DFT results

* Pd3RuSi8 (space group Pm-3m): HSE06 (remark: without LO-TO splitting) top optical phonon 389 cm⁻¹